Computed values

Formula  Space group  System  Functional  Remark  Result
hexagonal B6Hf2Ta  P6/mmm  -  r²SCAN  -  reflectivity (450 nm) 46 %; reflectivity (550 nm) 47 %; reflectivity (633 nm) 49 %; reflectivity (650 nm) 51 %
Co2Al2Ge  P-3m1  -  SCAN  -  DOS near EF (about ±0.2 eV) 0.598 states/eV per atom
CsHoCoSe3  Cmcm  -  r2SCAN+rVV10  4f levels left out  E above hull 0.0 meV/atom; D_calc 5.69 g cm⁻³; total mag. moment w/o 4f contribution 0.00 μB per formula unit
orthorhombic BaN8OSi6  Imm2  S replacing N (SN), Wyck. 4c, x/a = 0.23, y/b = 0, z/c = 0.44  r2SCAN with HSE06 band edges  -  ZPL (h⁺ capture at q = -1) 4.13 eV
rhombohedral CaF12Fr4Mg3  R-3m  -  r2SCAN shifted to the HSE06 gap  -  refractive index extrapolated to infinite wavelength 1.54; electronic dielectric constant 2.37; refractive index at a wavelength of 589 nm 1.55; Δn (long-wavelength limit) 0.002; birefringence value (Δn) at λ = 589 nm 0.002; Vd 88
SrAl2Sb2O7  R32  Sb on Al's site  r2SCAN with HSE06 band edges  further charges may be stable  double donor level (2+/+) above Ev 0.99 eV; double donor level (2+/+) below Ec 3.38 eV; donor level (+/0) above Ev 1.44 eV; donor level (+/0) below Ec 2.93 eV
YSc2MgZn4  R-3m  -  r²SCAN  -  average QTAIM atomic volume of Y 16.3 Å³; average QTAIM atomic volume of Sc 12.9 Å³; average QTAIM atomic volume of Mg 6.6 Å³; average QTAIM atomic volume of Zn 26.3 Å³
rhombohedral Ag2BiBr6Rb  R3  -  r2SCAN+rVV10  -  electric field gradient (EFG) Vzz at rubidium nuclei 2.30 ×10²¹ V/m²; (Vxx − Vyy)/Vzz at the Rb site 0.00; absolute value of eQV_zz/h at the rubidium nucleus 7.41 MHz; frequency of the uppermost Rb NQR line 3.71 MHz; electric field gradient (EFG) Vzz at bismuth nuclei -2.42 ×10²¹ V/m²; (Vxx − Vyy)/Vzz at the Bi site 0.00